Simulation summary

* Co2Li4Na2O5 in Pmn21, no. 31: r2SCAN+U magnetization M 0.0 μB/atom
* Cd3STe2 in Imm2, no. 44: AM05 mean atomic volume 31 A^3/atom
* pyrochlore lanthanum hafnate in Fd-3m, no. 227: HSE06+D3 mean atomic volume 14 A^3/atom
* La2SiO5 (10-1) (P21/c) with a Sr4As2O (001) (I4/mmm) overlayer: r2SCAN+rVV10 with HSE06 band edges VBO (Sr4As2O − La2SiO5) 2.98 eV, CBO (Sr4As2O − La2SiO5) -1.51 eV
* Hf2N2S in P-3m1, no. 164: r2SCAN + spin-orbit coupling σ/τ at zero doping and T = 600 K 3.7e-05 ×10¹⁸ per Ω m s, σ/τ at zero doping and T = 900 K 0.0033 ×10¹⁸ per Ω m s
* Ag3BiF6 in P21/c, no. 14: r2SCAN single-crystal elastic constant C44 7.6 GPa, single-crystal elastic constant C55 7.1 GPa, single-crystal elastic constant C66 8.7 GPa, single-crystal elastic constant C15 3.1 GPa, single-crystal elastic constant C25 3.3 GPa, single-crystal elastic constant C35 8.8 GPa
* Al2FeTa in Pnma, no. 62: r2SCAN mean atomic volume 14 A^3/atom
* C14H14BrF3O2 in P-1: r2SCAN+rVV10 average net Bader charge per C atom 0.23 e, average net Bader charge per H atom 0.09 e, average net Bader charge per O atom -1.15 e, average net Bader charge per Br atom -0.11 e, average net Bader charge per F atom -0.68 e
* γ-tungsten trioxide, -2% uniaxial strain along [100]: HSE06 (remark: doubtful: the cell isn't fully relaxed) computed Eg^dir 2.985 eV, E_strain 0.973 meV per atom, uniaxial tensile stress (negative in compression) -0.437 GPa; vs experiment: unstrained WO3 (P21/c): smallest direct gap = 3.5 eV (direct optical gap, photoelectrochemical)
* CuNaS3Th in Cmcm, no. 63: r2SCAN shear modulus G 19.2 GPa, elastic modulus 49.4 GPa, Poisson's ratio σ 0.29, density 5.06 g/cm^3, B 33.9 GPa, AU 3.9
* CuSc2Sn in F-43m, no. 216: LDA (remark: doubtful: it includes the strain energy of another functional's geometry) formation energy -0.1 eV per atom
* Mg2Pb5Se7 in P-1, no. 2, Mg-site Na (Na_Mg), 1 in 4: r2SCAN computed widest gap in the density of states around EF 1.059 eV, computed energy gap between occupied and unoccupied states 0.000 eV
* Y6CrBi2 in P-62m: r2SCAN+rVV10 magnetisation μ0M 0.034 T, spin polarization at EF 62 %
* Rb2CuAuF8 in Immm: r2SCAN E above hull 37 meV per atom, cohesive energy (E_coh) 3.36 eV per atom, density 4.92 g/cm^3, formation energy per atom including spin-orbit coupling -2.052 eV per atom
* CmO2 in Fm-3m, no. 225, (111) face: r2SCAN workfunction 5.7 eV
* RhS10Ti5 in P-1, no. 2: r2SCAN magnetization M 0.0 μB/atom
* kyawthuite (bismuth antimonate) in C2/c, no. 15, O-site F (F_O), site 8f at 0.1 0.09 0.96: r2SCAN with HSE06 band edges no. of unpaired e⁻ (charge +1) 0.00, no. of unpaired e⁻ (charge 0) 1, no. of unpaired e⁻ (charge -1) 0.00
* CrMgO7P2 in P-1, no. 2: HSE06 computed bandgap energy 4.3 eV
* AuSr3Zn3 in C2/m, no. 12: r2SCAN average volume of strontium atoms by Bader partitioning 22.8 Å^3, average volume of gold atoms by Bader partitioning 34.8 Å^3, average volume of zinc atoms by Bader partitioning 32.2 Å^3
* C17H13NO in P-1, no. 2: r2SCAN+rVV10 average net Bader charge per C atom 0.10 e, average net Bader charge per H atom 0.06 e, average net Bader charge per O atom -1.19 e, average net Bader charge per N atom -1.28 e
* Na2CaNpBr8 in P2/m: r2SCAN+rVV10 electron DOS effective mass 6.9 m_e, conduction-band effective DOS at 300 K 4.5e+20 per cm³, E(next same-spin CB) − E(lowest CB) 0.00 eV, E_CBM(opposite spin) − E_CBM 0.84 eV, effective mass of holes 6.0 m_e, density of states effective mass of holes 3.3 m_e
* P63/mmc Ta3AlC2(0001) on Pna21 LiB3O5(100): r2SCAN+rVV10 with HSE06 band edges (remark: this method failed a lab check: a barrier's change between two metals on one substrate) n-type SBH 3.84 eV, p-type SBH 4.58 eV
* GaN covered by a-Hf0.9La0.1O1.95: r2SCAN with hybrid band edges (remark: a learned potential made the glass; this method failed a lab check: barrier for electrons) conduction-band offset ΔEc (Hf0.9La0.1O1.95 relative to GaN) 1.758 eV
* K5Sb3Sn in P21/c, no. 14: r2SCAN + spin-orbit coupling Eg (r2SCAN+SOC) 0.78 eV